Simulation summary

Crystal	Space group	Functional	Result
LiAgPuCl6	P-31c	r²SCAN+U	electrons per atom (filled shells, Ag 4d) 9.9; band centre from the valence band top (filled shells, Ag 4d) -1.41 eV; electrons per atom (filled shells, Pu 6d) 2.2; electrons per atom (filled shells, Pu 5f) 4.8; band centre from the valence band top (filled shells, Pu 5f) -2.06 eV; electrons per atom (filled shells, Cl 3p) 5.4
Ta6VRu5	Cmmm	r2SCAN	electrons per atom (filled shells, Ta 5d) 3.8; band centre from the Fermi level (filled shells, Ta 5d) -3.49 eV; electrons per atom (filled shells, V 3d) 4.1; band centre from the Fermi level (filled shells, V 3d) -1.77 eV; electrons per atom (filled shells, Ru 4d) 7.3; band centre from the Fermi level (filled shells, Ru 4d) -3.78 eV
Mg6AgSn	P-6m2	r2SCAN	electrons per atom (filled shells, Ag 4d) 9.9; band centre from the Fermi level (filled shells, Ag 4d) -5.20 eV; electrons per atom (filled shells, Sn 5s) 1.8; band centre from the Fermi level (filled shells, Sn 5s) -7.69 eV; electrons per atom (filled shells, Sn 5p) 4.2; band centre from the Fermi level (filled shells, Sn 5p) -3.14 eV
C7H9BrClNO4	P-1	r²SCAN+rVV10	electrons per atom (filled shells, N 2p) 3.9; band centre from the valence band top (filled shells, N 2p) -7.89 eV; electrons per atom (filled shells, Br 4p) 5.0; band centre from the valence band top (filled shells, Br 4p) -2.03 eV; electrons per atom (filled shells, Cl 3p) 1.4; band centre from the valence band top (filled shells, Cl 3p) -8.19 eV
iron platinum	Pmma	r2SCAN	electrons per atom (filled shells, Fe 3d) 6.5; band centre from the Fermi level (filled shells, Fe 3d) -3.51 eV; electrons per atom (filled shells, Pt 5d) 9.1; band centre from the Fermi level (filled shells, Pt 5d) -3.79 eV
CsTl2SbO4	Pmn21	r²SCAN+rVV10	electrons per atom (filled shells, Cs 5p) 5.9; band centre from the valence band top (filled shells, Cs 5p) -7.94 eV; electrons per atom (filled shells, Tl 6s) 1.7; band centre from the valence band top (filled shells, Tl 6s) -3.80 eV; electrons per atom (filled shells, Tl 6p) 0.7; band centre from the valence band top (filled shells, Tl 6p) -3.11 eV
orthorhombic silver indium sulfide	-	r2SCAN	electrons per atom (filled shells, Ag 4d) 9.8; band centre from the valence band top (filled shells, Ag 4d) -2.77 eV; electrons per atom (filled shells, In 5s) 0.9; band centre from the valence band top (filled shells, In 5s) -6.65 eV; electrons per atom (filled shells, In 5p) 1.5; electrons per atom (filled shells, S 3p) 4.8
PdPt6Al	P4/mmm	r2SCAN	electrons per atom (filled shells, Pd 4d) 9.3; band centre from the Fermi level (filled shells, Pd 4d) -2.72 eV; electrons per atom (filled shells, Pt 5d) 9.0; band centre from the Fermi level (filled shells, Pt 5d) -3.50 eV; electrons per atom (filled shells, Al 3p) 2.1; band centre from the Fermi level (filled shells, Al 3p) -5.11 eV
Rb2ReI4Br2	C2/m	r²SCAN+rVV10	electrons per atom (filled shells, Br 4p) 5.4; band centre from the valence band top (filled shells, Br 4p) -2.34 eV
HfNi9Si2	P4/mmm	r2SCAN	electrons per atom (filled shells, Hf 5d) 3.3; band centre from the Fermi level (filled shells, Hf 5d) -3.35 eV; electrons per atom (filled shells, Ni 3d) 8.9; band centre from the Fermi level (filled shells, Ni 3d) -2.12 eV; electrons per atom (filled shells, Si 3p) 3.0; band centre from the Fermi level (filled shells, Si 3p) -5.08 eV
Mo2CoB2	Immm	r2SCAN	electrons per atom (filled shells, Mo 4d) 5.1; band centre from the Fermi level (filled shells, Mo 4d) -3.49 eV; electrons per atom (filled shells, Co 3d) 7.8; band centre from the Fermi level (filled shells, Co 3d) -2.35 eV; electrons per atom (filled shells, B 2p) 2.5; band centre from the Fermi level (filled shells, B 2p) -4.72 eV
NaVOF4·H2O	Pna21	r2SCAN	electrons per atom (filled shells, V 3d) 2.7; band centre from the valence band top (filled shells, V 3d) -2.99 eV; electrons per atom (filled shells, O 2p) 4.7; band centre from the valence band top (filled shells, O 2p) -1.85 eV; electrons per atom (filled shells, H 1s) 0.3; band centre from the valence band top (filled shells, H 1s) -5.66 eV
Pd4ZnIn3	P4/mmm	r2SCAN	electrons per atom (filled shells, Pd 4d) 9.4; band centre from the Fermi level (filled shells, Pd 4d) -3.33 eV; electrons per atom (filled shells, Zn 3d) 10; band centre from the Fermi level (filled shells, Zn 3d) -7.46 eV; electrons per atom (filled shells, In 5s) 1.0; band centre from the Fermi level (filled shells, In 5s) -6.84 eV
La3As2O	Pnma	r²SCAN+rVV10	electrons per atom (filled shells, As 4p) 3.8; band centre from the Fermi level (filled shells, As 4p) -2.60 eV; electrons per atom (filled shells, O 2p) 4.6; band centre from the Fermi level (filled shells, O 2p) -5.17 eV
Ca2RhPd3Sb4	P-4m2	r2SCAN	electrons per atom (filled shells, Rh 4d) 8.6; band centre from the Fermi level (filled shells, Rh 4d) -2.36 eV; electrons per atom (filled shells, Pd 4d) 9.4; band centre from the Fermi level (filled shells, Pd 4d) -3.54 eV; electrons per atom (filled shells, Sb 5s) 1.7; band centre from the Fermi level (filled shells, Sb 5s) -9.83 eV
TlNi(SO4)2	C2/m	r²SCAN+U	electrons per atom (filled shells, Tl 6s) 1.9; band centre from the Fermi level (filled shells, Tl 6s) -1.71 eV; electrons per atom (filled shells, Tl 6p) 0.4; band centre from the Fermi level (filled shells, Tl 6p) -3.85 eV; electrons per atom (filled shells, Ni 3d) 8.1; band centre from the Fermi level (filled shells, Ni 3d) -2.96 eV
CsRbAg2HfTe4	P2	r²SCAN+rVV10	electrons per atom (filled shells, Cs 5p) 6.0; band centre from the valence band top (filled shells, Cs 5p) -8.64 eV; electrons per atom (filled shells, Rb 4p) 6.0; band centre from the valence band top (filled shells, Rb 4p) -11.57 eV; electrons per atom (filled shells, Ag 4d) 9.9; band centre from the valence band top (filled shells, Ag 4d) -3.98 eV
Na2Li2NiTeO6	C2	r²SCAN+U	electrons per atom (filled shells, Ni 3d) 8.2; band centre from the valence band top (filled shells, Ni 3d) -2.49 eV; electrons per atom (filled shells, Te 5s) 0.7; band centre from the valence band top (filled shells, Te 5s) -9.25 eV; electrons per atom (filled shells, Te 5p) 1.3; band centre from the valence band top (filled shells, Te 5p) -5.35 eV
CaLa4Si3O13	P63	r2SCAN	electrons per atom (filled shells, La 5d) 1.1; band centre from the valence band top (filled shells, La 5d) -2.40 eV; electrons per atom (filled shells, La 4f) 0.2; band centre from the valence band top (filled shells, La 4f) -1.43 eV; electrons per atom (filled shells, Si 3p) 0.9; band centre from the valence band top (filled shells, Si 3p) -3.74 eV
Ba4BiAs2	I-42d	r²SCAN+rVV10	electrons per atom (filled shells, As 4s) 1.8; band centre from the Fermi level (filled shells, As 4s) -8.80 eV; electrons per atom (filled shells, As 4p) 4.8; band centre from the Fermi level (filled shells, As 4p) -0.78 eV
Hf4PtGe	P4/mcc	r2SCAN	electrons per atom (filled shells, Ge 4p) 3.1; band centre from the Fermi level (filled shells, Ge 4p) -3.25 eV
Ag2PdF5	C2/c	r2SCAN	electrons per atom (filled shells, Ag 4d) 9.9; band centre from the valence band top (filled shells, Ag 4d) -1.25 eV; electrons per atom (filled shells, Pd 4d) 7.9; band centre from the valence band top (filled shells, Pd 4d) -3.11 eV; electrons per atom (filled shells, F 2p) 5.6; band centre from the valence band top (filled shells, F 2p) -4.40 eV
cobalt gallate	P4122	r²SCAN+U	electrons per atom (filled shells, O 2p) 5.0; band centre from the valence band top (filled shells, O 2p) -3.61 eV
BiAuF8	P21/m	r²SCAN+rVV10	electrons per atom (filled shells, F 2p) 5.5; band centre from the valence band top (filled shells, F 2p) -2.57 eV